[RPBE] TiO (P-62m), (10-11) surface, slab: large: H adsorption energy (RPBE) = -0.76 eV